Computed values

At the PBEsol level, rhombohedral AlIn2Mg2Li5 (space group No. 166) shows a magnetic moment of 0.00 μB per atom. At the r²SCAN+rVV10 level, trigonal Fe2ThBr (space group No. 164) (remark: the magnetic order is undecided) shows a magnetic moment of 1.03 μB per atom. At the r²SCAN level, rhombohedral EuCa2SbO6 (space group No. 146) (remark: the magnetic order is undecided) shows a magnetic moment of 0.60 μB per atom. At the r²SCAN+D4 level, triclinic C5H5NBrCl (space group No. 2) shows a magnetic moment of 0.00 μB per atom. According to r²SCAN+rVV10, CoMn3Se4 (space group I-42m) has a magnetic moment of 0.25 μB per atom. According to r²SCAN, hexagonal InZnLu (space group No. 189) has a magnetic moment of 0.00 μB per atom. According to HSE06, tetragonal GaTlS2 (space group No. 140) has a magnetic moment of 0.00 μB per atom. At the r²SCAN level, W2Tc2Al11 (space group P-1) shows a magnetic moment of 0.00 μB per atom. At the r²SCAN level, tetragonal RuLaP (space group No. 109) shows a magnetic moment of 0.00 μB per atom. According to r²SCAN+rVV10, monoclinic Co3O4 (space group No. 10) has a magnetic moment of 0.00 μB per atom. According to PBEsol, tetragonal ZrHfSc2N4 (space group No. 123) has a magnetic moment of 0.00 μB per atom. At the PBE level, NaBF4 (space group I41/a) shows a magnetic moment of 0.00 μB per atom. At the r²SCAN+U level, orthorhombic Fe2NaF6 (space group No. 65) (remark: the magnetic order is undecided) shows a magnetic moment of 0.11 μB per atom. According to r²SCAN+U+rVV10, Cs2CrCl4 (space group Cmce) (remark: the magnetic order is undecided) has a magnetic moment of 0.57 μB per atom. At the r²SCAN level, Rb9Tl7V8O28 (space group P3m1) shows a magnetic moment of 0.00 μB per atom. At the r²SCAN level, hexagonal CoTaP (space group No. 189) shows a magnetic moment of 0.00 μB per atom. According to r²SCAN, orthorhombic Sr2Si (space group Pnma) has a magnetic moment of 0.00 μB per atom. According to r²SCAN+rVV10, orthorhombic Ru2CaO6 (space group No. 44) has a magnetic moment of 0.00 μB per atom. At the r²SCAN level, cubic Na2CsSb (space group No. 225) shows a magnetic moment of 0.00 μB per atom. At the HSE06 level, rhombohedral ScAuO2 (space group No. 166) shows a magnetic moment of 0.00 μB per atom. According to PBEsol, rhombohedral Ba4Na9O (space group No. 146) has a magnetic moment of 0.00 μB per atom. According to r²SCAN, rhombohedral CrWB6 (space group No. 160) (remark: the magnetic order is undecided) has a magnetic moment of 0.01 μB per atom. At the r²SCAN level, tetragonal Pd2SrSi2 (space group No. 129) shows a magnetic moment of 0.00 μB per atom. According to r²SCAN+rVV10, tetragonal In2BeSi4As8 (space group No. 82) has a magnetic moment of 0.00 μB per atom.